First-principles data

Task: estimate the r2SCAN+rVV10 shifted to the HSE06 gap result for Ce1 La1 S4 Tl2 [P2/m, #10].
Answer: zero-frequency electronic refractive index 2.34, electronic contribution to the dielectric constant 5.46, n at 589 nm 2.43, Δn (long-wavelength limit) 0.002, refractive-index anisotropy at 589 nm 0.006 and absorption threshold for vertical transitions at α = 1 μm⁻¹ 2.86 eV

Q: What does r²SCAN give for B2 Co2 Mn1 [P-3m1, #164]?
A: The V/N is 9.6 A^3/atom.

Q: What does SCAN give for C1 Si3 Sn2 [Imm2, #44] (ε_biax = -1.5% in the (100) plane)?
A: The N(E) within ~0.2 eV of E_F is 0.099 states/eV per atom.

Q: What does r²SCAN give for Ga1 O6 Te1 Y1 [P-31c, #163]?
A: The average Y Bader charge is 2.36 e, the average Ga Bader charge is 2.02 e, the average Te Bader charge is 3.46 e and the average O Bader charge is -1.31 e.